Ag2HgGeTe2Se2 (C2); HSE06 + SOC; undoped Seebeck coefficient at room temperature in the density-of-states scattering model: -760 μV K⁻¹; undoped Seebeck coefficient at 600 K in the density-of-states scattering model: -397 μV K⁻¹; undoped Seebeck coefficient at 900 K in the density-of-states scattering model: -265 μV K⁻¹
BaAgBiSe3 (P21/m); HSE06 + SOC; undoped Seebeck coefficient at 600 K in the density-of-states scattering model: -822 μV K⁻¹; undoped Seebeck coefficient at 900 K in the density-of-states scattering model: -559 μV K⁻¹
LaBiO2Te (I4mm); HSE06 + SOC; undoped Seebeck coefficient at 600 K in the density-of-states scattering model: -809 μV K⁻¹; undoped Seebeck coefficient at 900 K in the density-of-states scattering model: -521 μV K⁻¹
MgSb4Se7 (C2/m); HSE06 + SOC; undoped Seebeck coefficient at room temperature in the density-of-states scattering model: -620 μV K⁻¹; undoped Seebeck coefficient at 600 K in the density-of-states scattering model: -453 μV K⁻¹; undoped Seebeck coefficient at 900 K in the density-of-states scattering model: -318 μV K⁻¹
InGeSe3 (P-31m); HSE06 + SOC; undoped Seebeck coefficient at 900 K in the density-of-states scattering model: -735 μV K⁻¹
HgCdS2 (R3m); HSE06 + SOC; undoped Seebeck coefficient at 600 K in the density-of-states scattering model: -899 μV K⁻¹; undoped Seebeck coefficient at 900 K in the density-of-states scattering model: -587 μV K⁻¹
Ba2LaSnS5 (Cmc21); HSE06 + SOC; undoped Seebeck coefficient at room temperature in the density-of-states scattering model: 4 μV K⁻¹; undoped Seebeck coefficient at 600 K in the density-of-states scattering model: 7 μV K⁻¹; undoped Seebeck coefficient at 900 K in the density-of-states scattering model: 10 μV K⁻¹
GeP7 (P21/c); r²SCAN + SOC (remark: The undoped crystal's own electrons and holes change the coefficient by 10 μV/K or more up to 10¹⁹ per cm³ at 900 K, and the second set's often at heavier doping and lower temperature too. Those values hang on the gap, and on giving electrons and holes the same relaxation time. r2SCAN usually makes a gap too narrow. HSE06 gives these bands a gap of 1.12 eV); undoped Seebeck coefficient at 600 K in the density-of-states scattering model: 511 μV K⁻¹; undoped Seebeck coefficient at 900 K in the density-of-states scattering model: 366 μV K⁻¹
SrYAgTe2S (Cmcm); HSE06 + SOC; undoped Seebeck coefficient at 900 K in the density-of-states scattering model: -259 μV K⁻¹
TaRuP (Pnma); r²SCAN + SOC (remark: The undoped crystal's own electrons and holes change the coefficient by 10 μV/K or more up to 10²¹ per cm³ at 300 K, up to 10²¹ at 600 K and up to 10²¹ at 900 K, and the second set's often at heavier doping and lower temperature too. Those values, of which some even have their sign reversed, hang on the overlap, and on giving electrons and holes the same relaxation time. r2SCAN can close a real gap. HSE06 gives these bands no gap); undoped Seebeck coefficient at room temperature in the density-of-states scattering model: -6 μV K⁻¹; undoped Seebeck coefficient at 600 K in the density-of-states scattering model: -9 μV K⁻¹; undoped Seebeck coefficient at 900 K in the density-of-states scattering model: -7 μV K⁻¹
Ag2CrO4 (silver chromate) (Fd-3m); r²SCAN + SOC (remark: The undoped crystal's own electrons and holes change the coefficient by 10 μV/K or more up to 10¹⁸ per cm³ at 900 K, and the second set's often at heavier doping and lower temperature too. Those values hang on the gap, and on giving electrons and holes the same relaxation time. r2SCAN usually makes a gap too narrow. HSE06 gives these bands a gap of 2.42 eV); undoped Seebeck coefficient at 900 K in the density-of-states scattering model: 413 μV K⁻¹
MoP4 (C2/c); r²SCAN + SOC (remark: The undoped crystal's own electrons and holes change the coefficient by 10 μV/K or more up to 10²⁰ per cm³ at 300 K, up to 10²⁰ at 600 K and up to 10²⁰ at 900 K, and the second set's often at heavier doping and lower temperature too. Those values, of which some even have their sign reversed, hang on the overlap, and on giving electrons and holes the same relaxation time. r2SCAN can close a real gap. HSE06 gives these bands a gap of 0.03 eV); undoped Seebeck coefficient at room temperature in the density-of-states scattering model: 12 μV K⁻¹; undoped Seebeck coefficient at 600 K in the density-of-states scattering model: 24 μV K⁻¹; undoped Seebeck coefficient at 900 K in the density-of-states scattering model: 32 μV K⁻¹
CdZnSe2 (R3m); HSE06 + SOC; undoped Seebeck coefficient at 900 K in the density-of-states scattering model: -894 μV K⁻¹
AuF (P21/m); HSE06 + SOC; undoped Seebeck coefficient at room temperature in the density-of-states scattering model: 404 μV K⁻¹; undoped Seebeck coefficient at 600 K in the density-of-states scattering model: 240 μV K⁻¹; undoped Seebeck coefficient at 900 K in the density-of-states scattering model: 186 μV K⁻¹
zinc-blende InSb (F-43m); HSE06 + SOC; undoped Seebeck coefficient at room temperature in the density-of-states scattering model: -154 μV K⁻¹; undoped Seebeck coefficient at 600 K in the density-of-states scattering model: -69 μV K⁻¹; undoped Seebeck coefficient at 900 K in the density-of-states scattering model: -48 μV K⁻¹
BiTeSe (C2/m); HSE06 + SOC; undoped Seebeck coefficient at room temperature in the density-of-states scattering model: 28 μV K⁻¹; undoped Seebeck coefficient at 600 K in the density-of-states scattering model: -29 μV K⁻¹; undoped Seebeck coefficient at 900 K in the density-of-states scattering model: -41 μV K⁻¹